crystal; symmetry; system; theory; remark; result
CaMgTl2BrCl5; P1; at 2 GPa; PET-MAD-S 1.6 (machine-learned potential); -; volume 26.0 A^3/atom
RbNa2TaO4; I-42m; -; DFT (r2SCAN); -; volume 16.8 A^3/atom
Ba3SiGe2O9; R-3m; -; DD-PBE0; -; theoretical energy band gap 4.15 eV
Co3NiS8; C2/m; -; rVV10; -; volume 15.8 A^3/atom
NdPdTl; P-62m; -; DFT (r2SCAN); -; "d_NN(Pd–Tl) 2.85 Å; d_NN(Nd–Pd) 3.10 Å"
cubic RbCl(110) covered by orthorhombic CaZrO3(001); -; -; r2SCAN+rVV10 with HSE06 band edges; -; "valence band offset ΔE_v (positive if lower in RbCl) 1.08 eV; conduction band offset ΔE_c (positive if lower in RbCl) 0.42 eV"
Sr2Si5N8; Pmn2_1; -; DFT (r2SCAN); -; "main Raman peak position 1159 cm^-1; percentage of the total Raman spectral area in the strongest line 9; Raman efficiency of the strongest peak 18 ×10⁻⁹ per cm per sr; differential Raman cross section per unit volume summed over all lines 200 ×10⁻⁹ per cm per sr; average high-frequency dielectric constant ε_∞ 4.27"
KAlSb4; Pnma; -; r2SCAN+rVV10 shifted to the HSE06 gap; -; "theoretical E_onset − E_g 0.12 eV; photon energy at which the direct absorption coefficient reaches 10 μm⁻¹ 2.03 eV; α at 589 nm (direct transitions only) 12 per μm; maximum theoretical PV efficiency for a 0.5-micrometer-thick absorber (direct absorption only) 20.1 %"
BTe; C2/m; -; hybrid DFT (HSE06); -; "theoretical smallest valence-to-conduction band separation at the same k-point 2.62 eV; theoretical band gap with SOC 2.31 eV; theoretical density 4.89 g/cc; ΔE vs. competing phases 88 meV atom⁻¹"
ordered CdTe0.25Se0.75; P-43m; -; DFT (r2SCAN); -; "bandgap temperature coefficient dE_g/dT at room temperature -0.30 meV/K; energy gap shift due to zero-point motion -51 meV; E_g(300 K) − E_g(static lattice) -119 meV; band gap shift ΔE_g at room temperature relative to 0 K -68 meV; average high-frequency dielectric constant ε_∞ 6.90"
full-Heusler Fe2MnSi; -; -; DFT (r2SCAN); -; "absorptive part of the interband relative permittivity at 3 eV 29; absorptive part of the interband relative permittivity at 5 eV 9.1"
NiCu; Pm-3m; -; PET-OMat-S (machine-learned potential); -; volume 11.2 A^3/atom
Ag4Zn2Al; Cmmm; neutral Ag interstitial, 28-atom cell; rMS-RPBEl; doubtful: the cells may differ in a second way, such as a distortion that only some of them made, so their differences needn't come from the stated change; DOS near E_F (about ±0.4 eV) 0.253 states/eV per atom
Ta5Mo; P-3m1; W substituting for Mo, on 1 of 6 sublattice sites; MACE-MPA-0 (machine-learned potential); -; substitutional energy 0.11 eV
orthorhombic PbZrO3(001) covered by orthorhombic BaTiO3(010); -; -; r2SCAN+rVV10 with HSE06 band edges; -; "valence band offset ΔE_v (positive if lower in PbZrO3) -1.93 eV; conduction band offset ΔE_c (positive if lower in PbZrO3) -1.95 eV"
verneite (Na2Ca3Al2F14); -; -; DFT (r2SCAN); -; "average vibrational frequency of the sodium atoms 169 cm^-1; average vibrational frequency of the calcium atoms 231 cm^-1; average vibrational frequency of the aluminum atoms 470 cm^-1; average vibrational frequency of the fluorine atoms 307 cm^-1"